Within the relaxation of a second structure type (r2SCAN), KScTe2 (space group R-3m) is found to have a theoretical change of the functional's gap to the chalcopyrite form of 1.25 eV and a change of volume to the chalcopyrite form of 26.5 %.